Calculated properties

amorphous 90.5In2O3-9.5GeO2 (mol%)
functional: r2SCAN+rVV10
remark: a learned potential made the glass; this method failed its lab check; its conductivities tend to be low
thermal conductivity at 300 K from Allen-Feldman theory: 0.793 W/m·K
300 K thermal diffusivity: 0.321 mm²/s

amorphous 60In2O3·40SnO2
functional: r2SCAN+rVV10
remark: a learned potential made the glass; this method failed its lab check; its conductivities tend to be low
thermal conductivity at 300 K from Allen-Feldman theory: 0.782 W/m·K
300 K thermal diffusivity: 0.317 mm²/s

amorphous As22Sb22Te32Se24
functional: r2SCAN+rVV10
remark: a learned potential made the glass; this method failed its lab check; its conductivities tend to be low
thermal conductivity at 300 K from Allen-Feldman theory: 0.141 W/m·K
300 K thermal diffusivity: 0.112 mm²/s

a-Si60B27N13 (2.103 g/cm3)
functional: r2SCAN+rVV10
remark: a learned potential made the glass; this method failed its lab check; its conductivities tend to be low
thermal conductivity at 300 K from Allen-Feldman theory: 0.703 W/m·K
300 K thermal diffusivity: 0.414 mm²/s

amorphous 38.3Al2O3-58.2HfO2-3.5Ta2O5 (mol%)
functional: r2SCAN+rVV10
remark: a learned potential made the glass; this method failed its lab check; its conductivities tend to be low
thermal conductivity at 300 K from Allen-Feldman theory: 0.908 W/m·K
300 K thermal diffusivity: 0.364 mm²/s

amorphous Si46Te54
functional: r2SCAN+rVV10
remark: a learned potential made the glass; this method failed its lab check; its conductivities tend to be low
thermal conductivity at 300 K from Allen-Feldman theory: 0.139 W/m·K
300 K thermal diffusivity: 0.121 mm²/s

a-Ge35As15Sn15Te35
functional: r2SCAN+rVV10
remark: a learned potential made the glass; this method failed its lab check; its conductivities tend to be low
thermal conductivity at 300 K from Allen-Feldman theory: 0.180 W/m·K
300 K thermal diffusivity: 0.131 mm²/s

a-Ge23Sb18Te48Se11
functional: r2SCAN+rVV10
remark: a learned potential made the glass; this method failed its lab check; its conductivities tend to be low
thermal conductivity at 300 K from Allen-Feldman theory: 0.145 W/m·K
300 K thermal diffusivity: 0.119 mm²/s

amorphous 81.7HfO2-18.3Ta2O5 (mol%)
functional: r2SCAN+rVV10
remark: a learned potential made the glass; this method failed its lab check; its conductivities tend to be low
thermal conductivity at 300 K from Allen-Feldman theory: 0.821 W/m·K
300 K thermal diffusivity: 0.327 mm²/s

amorphous Al65Zr24Si11 oxide
functional: r2SCAN+rVV10
remark: a learned potential made the glass; this method failed its lab check; its conductivities tend to be low
thermal conductivity at 300 K from Allen-Feldman theory: 1.13 W/m·K
300 K thermal diffusivity: 0.480 mm²/s

amorphous 37Ta2O5-35.6GeO2-27.4TiO2 (mol%)
functional: r2SCAN+rVV10
remark: a learned potential made the glass; this method failed its lab check; its conductivities tend to be low
thermal conductivity at 300 K from Allen-Feldman theory: 0.702 W/m·K
300 K thermal diffusivity: 0.316 mm²/s

amorphous Hf82Mg10La8 oxide
functional: r2SCAN+rVV10
remark: a learned potential made the glass; this method failed its lab check; its conductivities tend to be low
thermal conductivity at 300 K from Allen-Feldman theory: 0.845 W/m·K
300 K thermal diffusivity: 0.329 mm²/s

a-B46N46H8 (2.595 g/cm3)
functional: r2SCAN+rVV10
remark: a learned potential made the glass; this method failed its lab check; its conductivities tend to be low
thermal conductivity at 300 K from Allen-Feldman theory: 1.73 W/m·K
300 K thermal diffusivity: 0.779 mm²/s

amorphous Si78Al22 oxynitride with 21% N
functional: r2SCAN+rVV10
remark: a learned potential made the glass; this method failed its lab check; its conductivities tend to be low
thermal conductivity at 300 K from Allen-Feldman theory: 1.02 W/m·K
300 K thermal diffusivity: 0.533 mm²/s

a-Si37Te63
functional: r2SCAN+rVV10
remark: a learned potential made the glass; this method failed its lab check; its conductivities tend to be low
thermal conductivity at 300 K from Allen-Feldman theory: 0.122 W/m·K
300 K thermal diffusivity: 0.112 mm²/s

a-Al0.51Si0.49O1.226N0.346
functional: r2SCAN+rVV10
remark: a learned potential made the glass; this method failed its lab check; its conductivities tend to be low
thermal conductivity at 300 K from Allen-Feldman theory: 1.19 W/m·K
300 K thermal diffusivity: 0.551 mm²/s